formula & symmetry & case & functional & surface electron affinity [eV] \\
\hline
Bi₃Mn₂Sb₃O₁₄ & R-3m & (11-20) facet, terminated by half a plane of Bi₂Sb₂ over 2 O, from the bulk band edges & r²SCAN+U & 2.89 \\
Na5VO5 & Pbcm & (010) surface, ending in O over O and 3 Na, from the bulk band edges & HSE & 1.60 \\